- rock-salt scandium bismuthide (space group Fm-3m, No. 225): DFT (r2SCAN) bulk modulus B<sub>0</sub> 64 GPa